DFT results

| formula | symmetry | functional | result |
|---|---|---|---|
| Sn3SSe2 | #71 | PET-OMAD-S (machine-learned potential) | unit cell volume (Z = 2) 304.7 Å³; volume per atom 25.39 Å³ |
| NaTl3Mn2Cl9 | #164 | r2SCAN+U+rVV10 | unit cell volume (15 atoms) 374.1 Å³; volume per atom 24.94 Å³ |
| Ti2Ni3Rh3 | Pmmm | DFT-r2SCAN | unit cell volume (Z = 1) 102.4 Å³ |
| VRu3O8 | Immm | PET-OMat-S (machine-learned potential) | unit cell volume 255.6 Å³; number of atoms in the cell 24 |